When Fe4Co3Pt [Im-3m] is calculated with r²SCAN, the magnetic moment is 18.5 μB per formula unit.
When Rb2HfBr6 [Fm-3m] is calculated with GGA-PBE, the magnetic moment is 0.00 μB per formula unit.
We ran r²SCAN on NdTa2N4 [Pnma] (remark: 4f moments left out) and found that its magnetic moment is 0.00 μB per formula unit.
When WSeS [R3m] is calculated with vdW-DF-cx, the magnetic moment is 0.00 μB per formula unit.
We ran r²SCAN on Mn2IrNi3Ga2 [P-4m2] and found that its magnetic moment is 9.16 μB per formula unit.
We ran GGA-PBEsol on MnCoS2 [P-3m1] (remark: other calculations of this phase find no net moment) and found that its magnetic moment is 2.21 μB per formula unit.
We ran r²SCAN+rVV10 on Sb4As3Te [Pm] and found that its magnetic moment is 0.00 μB per formula unit.
When ZrMnGa2 [P4/mmm] is calculated with r²SCAN, the magnetic moment is 0.00 μB per formula unit.